According to r2SCAN + SOC, CaPtGe2 in Immm (remark: The undoped crystal's own electrons and holes change the coefficient by 10 μV/K or more up to 10²¹ per cm³ at 300 K, up to 10²¹ at 600 K and up to 10²¹ at 900 K, and the second set's often at heavier doping and lower temperature too. Those values, of which some even have their sign reversed, hang on the overlap, and on giving electrons and holes the same relaxation time. HSE06 gives these bands no gap) has an undoped conductivity σ along lattice vector a divided by scattering time τ at 300 K of 430 ×10¹⁸ per Ω m s, an undoped conductivity σ along lattice vector a divided by scattering time τ at 600 K of 430 ×10¹⁸ per Ω m s, an undoped conductivity σ along lattice vector a divided by scattering time τ at 900 K of 430 ×10¹⁸ per Ω m s, a conductivity-to-relaxation-time ratio (undoped, b direction, 300 K) of 110 ×10¹⁸ per Ω m s, a conductivity-to-relaxation-time ratio (undoped, b direction, 600 K) of 110 ×10¹⁸ per Ω m s and a conductivity-to-relaxation-time ratio (undoped, b direction, 900 K) of 110 ×10¹⁸ per Ω m s.

According to r2SCAN + SOC, CaPdP2O7 in Imma (remark: The undoped crystal's own electrons and holes change the coefficient by 10 μV/K or more up to 10¹⁸ per cm³ at 600 K and up to 10¹⁹ at 900 K, and the second set's often at heavier doping and lower temperature too. Those values hang on the gap, and on giving electrons and holes the same relaxation time. r2SCAN usually makes a gap too narrow. HSE06 gives these bands a gap of 2.38 eV) has an electrical conductivity per relaxation time σ/τ of the undoped material at 600 K of 0.017 ×10¹⁸ per Ω m s and an electrical conductivity per relaxation time σ/τ of the undoped material at 900 K of 0.28 ×10¹⁸ per Ω m s.

At the HSE06 + SOC level, rhombohedral Zn4InAs3 (zinc indium arsenide) in No. 166 shows an electrical conductivity per relaxation time σ/τ of the undoped material at 300 K of 98 ×10¹⁸ per Ω m s, an electrical conductivity per relaxation time σ/τ of the undoped material at 600 K of 99 ×10¹⁸ per Ω m s and an electrical conductivity per relaxation time σ/τ of the undoped material at 900 K of 100 ×10¹⁸ per Ω m s.

According to r2SCAN + SOC, monoclinic Na5NpO6 (sodium neptunium oxide) in No. 12 (remark: The undoped crystal's own electrons and holes change the coefficient by 10 μV/K or more up to 10¹⁹ per cm³ at 900 K, and the second set's often at heavier doping and lower temperature too. Those values hang on the gap, and on giving electrons and holes the same relaxation time. r2SCAN usually makes a gap too narrow. HSE06 gives these bands a gap of 2.94 eV; The holes are so heavy that they may hop rather than move in bands, which the calculation assumes) has a σ/τ (undoped, best-conducting axis, 600 K) of 9.3e-05 ×10¹⁸ per Ω m s, a σ/τ (undoped, best-conducting axis, 900 K) of 0.0040 ×10¹⁸ per Ω m s, a σ2/τ (undoped, 600 K) of 6.7e-05 ×10¹⁸ per Ω m s, a σ2/τ (undoped, 900 K) of 0.0030 ×10¹⁸ per Ω m s, an undoped electrical conductivity normalised by relaxation time τ (third principal axis, 600 K) of 4.7e-05 ×10¹⁸ per Ω m s and an undoped electrical conductivity normalised by relaxation time τ (third principal axis, 900 K) of 0.0026 ×10¹⁸ per Ω m s.

At the r2SCAN + SOC level, Sc2TeSe2 in Immm (remark: The undoped crystal's own electrons and holes change the coefficient by 10 μV/K or more up to 10¹⁸ per cm³ at 900 K, and the second set's often at heavier doping and lower temperature too. Those values hang on the gap, and on giving electrons and holes the same relaxation time. r2SCAN usually makes a gap too narrow. HSE06 gives these bands a gap of 1.16 eV) shows an electrical conductivity per relaxation time σ/τ of the undoped material at 600 K of 0.0030 ×10¹⁸ per Ω m s and an electrical conductivity per relaxation time σ/τ of the undoped material at 900 K of 0.068 ×10¹⁸ per Ω m s.

At the HSE06 + SOC level, tetragonal Hf2TiNi4Sb4 (hafnium titanium nickel antimonide) in No. 121 shows an undoped conductivity σ along lattice vector a divided by scattering time τ at 600 K of 0.011 ×10¹⁸ per Ω m s, an undoped conductivity σ along lattice vector a divided by scattering time τ at 900 K of 0.20 ×10¹⁸ per Ω m s, a ratio of c-axis electrical conductivity to relaxation time at 600 K without doping of 0.0069 ×10¹⁸ per Ω m s and a ratio of c-axis electrical conductivity to relaxation time at 900 K without doping of 0.14 ×10¹⁸ per Ω m s.

At the HSE06 + SOC level, rock-salt LaP in Fm-3m shows an electrical conductivity per relaxation time σ/τ of the undoped material at 300 K of 0.54 ×10¹⁸ per Ω m s, an electrical conductivity per relaxation time σ/τ of the undoped material at 600 K of 2.9 ×10¹⁸ per Ω m s and an electrical conductivity per relaxation time σ/τ of the undoped material at 900 K of 6.8 ×10¹⁸ per Ω m s.

At the HSE06 + SOC level, orthorhombic Sr4AsNTe in No. 63 shows an electrical conductivity per relaxation time σ/τ of the undoped material at 600 K of 6.4e-05 ×10¹⁸ per Ω m s and an electrical conductivity per relaxation time σ/τ of the undoped material at 900 K of 0.0048 ×10¹⁸ per Ω m s.

At the HSE06 + SOC level, rhombohedral GaSiTe in No. 166 shows an electrical conductivity per relaxation time σ/τ of the undoped material at 600 K of 0.00018 ×10¹⁸ per Ω m s and an electrical conductivity per relaxation time σ/τ of the undoped material at 900 K of 0.011 ×10¹⁸ per Ω m s.

At the r2SCAN + SOC level, α-rhombohedral boron shows an undoped conductivity σ along lattice vector a divided by scattering time τ at 900 K of 0.0010 ×10¹⁸ per Ω m s and a ratio of c-axis electrical conductivity to relaxation time at 900 K without doping of 0.00015 ×10¹⁸ per Ω m s.

At the r2SCAN + SOC level, monoclinic Bi2AgSe3Cl in No. 11 (remark: The undoped crystal's own electrons and holes change the coefficient by 10 μV/K or more up to 10¹⁸ per cm³ at 600 K and up to 10¹⁹ at 900 K, and the second set's often at heavier doping and lower temperature too. Those values hang on the gap, and on giving electrons and holes the same relaxation time. r2SCAN usually makes a gap too narrow. HSE06 gives these bands a gap of 0.81 eV) shows an undoped electrical conductivity normalised by relaxation time τ (third principal axis, 300 K) of 9.4e-05 ×10¹⁸ per Ω m s, an undoped electrical conductivity normalised by relaxation time τ (third principal axis, 600 K) of 0.042 ×10¹⁸ per Ω m s and an undoped electrical conductivity normalised by relaxation time τ (third principal axis, 900 K) of 0.40 ×10¹⁸ per Ω m s.

According to HSE06 + SOC, trigonal Ge2Sb2S5 in No. 164 has an undoped conductivity σ along lattice vector a divided by scattering time τ at 300 K of 2.0 ×10¹⁸ per Ω m s, an undoped conductivity σ along lattice vector a divided by scattering time τ at 600 K of 7.3 ×10¹⁸ per Ω m s, an undoped conductivity σ along lattice vector a divided by scattering time τ at 900 K of 13 ×10¹⁸ per Ω m s, a ratio of c-axis electrical conductivity to relaxation time at 300 K without doping of 1.2 ×10¹⁸ per Ω m s, a ratio of c-axis electrical conductivity to relaxation time at 600 K without doping of 3.3 ×10¹⁸ per Ω m s and a ratio of c-axis electrical conductivity to relaxation time at 900 K without doping of 4.5 ×10¹⁸ per Ω m s.

According to r2SCAN + SOC, Ag5VS4F2 in Amm2 (remark: The undoped crystal's own electrons and holes change the coefficient by 10 μV/K or more up to 10¹⁹ per cm³ at 600 K and up to 10²⁰ at 900 K, and the second set's often at heavier doping and lower temperature too. Those values hang on the gap, and on giving electrons and holes the same relaxation time. r2SCAN usually makes a gap too narrow. HSE06 gives these bands a gap of 1.10 eV) has an undoped conductivity σ along lattice vector a divided by scattering time τ at 300 K of 0.00082 ×10¹⁸ per Ω m s, an undoped conductivity σ along lattice vector a divided by scattering time τ at 600 K of 0.13 ×10¹⁸ per Ω m s, an undoped conductivity σ along lattice vector a divided by scattering time τ at 900 K of 0.80 ×10¹⁸ per Ω m s, a conductivity-to-relaxation-time ratio (undoped, b direction, 300 K) of 0.00058 ×10¹⁸ per Ω m s, a conductivity-to-relaxation-time ratio (undoped, b direction, 600 K) of 0.12 ×10¹⁸ per Ω m s and a conductivity-to-relaxation-time ratio (undoped, b direction, 900 K) of 0.94 ×10¹⁸ per Ω m s.

According to HSE06 + SOC, monoclinic SnTeSe4 in No. 10 has an electrical conductivity per relaxation time σ/τ of the undoped material at 300 K of 0.030 ×10¹⁸ per Ω m s, an electrical conductivity per relaxation time σ/τ of the undoped material at 600 K of 0.73 ×10¹⁸ per Ω m s and an electrical conductivity per relaxation time σ/τ of the undoped material at 900 K of 2.6 ×10¹⁸ per Ω m s.

According to r2SCAN + SOC, tetragonal neodymium ditelluride (NdTe2) in No. 129 (remark: The undoped crystal's own electrons and holes change the coefficient by 10 μV/K or more up to 10²⁰ per cm³ at 300 K, up to 10²¹ at 600 K and up to 10²¹ at 900 K, and the second set's often at heavier doping and lower temperature too. Those values, of which some even have their sign reversed, hang on the overlap, and on giving electrons and holes the same relaxation time. r2SCAN can close a real gap) has an electrical conductivity per relaxation time σ/τ of the undoped material at 300 K of 430 ×10¹⁸ per Ω m s, an electrical conductivity per relaxation time σ/τ of the undoped material at 600 K of 430 ×10¹⁸ per Ω m s and an electrical conductivity per relaxation time σ/τ of the undoped material at 900 K of 430 ×10¹⁸ per Ω m s.